Simulation summary

[AFQMC on the volume (with the RPA's size correction)] zircon-type ScAsO4 (space group I41/amd): B_0 (AFQMC) = 158 GPa, V_0 (AFQMC) = 11.44 Å³/atom, auxiliary-field quantum Monte Carlo correction to the volume = -0.8 %